First-principles data

HgCd4S5 (R3m) by r2SCAN (remark: doubtful: two programs disagree under PBEsol) -> lattice contribution to the c-axis thermal conductivity at 300 K 1.501 W m-1 K-1